First-principles data

| formula | space group | theory | result |
|---|---|---|---|
| Ta3Nb4 | I4/mmm | r2SCAN meta-GGA | Ta 5d electron count per atom (filled states) 3.9; centroid of the occupied Ta 5d PDOS (E_F = 0) -1.64 eV; Nb 4d electron count per atom (filled states) 4.3; centroid of the occupied Nb 4d PDOS (E_F = 0) -1.68 eV |
| CdZnO₂ | P2₁ | r2SCAN meta-GGA | average partial charge on cadmium by Bader partitioning 1.24 e; average partial charge on zinc by Bader partitioning 1.25 e; average partial charge on oxygen by Bader partitioning -1.25 e |
| CuAgGe2P2S2 | Pm | PET-MAD-S 1.6 (machine-learned potential) | volume 20.2 A^3/atom |
| MgHg3S4 | P-43m | r2SCAN+rVV10 | m_e* (DOS) 0.11 mₑ; conduction-band effective DOS at 300 K 8.8e+17 cm^-3; CB1–CB2 separation 2.47 eV; hole effective mass m_h* 0.93 mₑ; hole density-of-states effective mass 2.8 mₑ; effective valence band density of states (300 K) 1.2e+20 cm^-3 |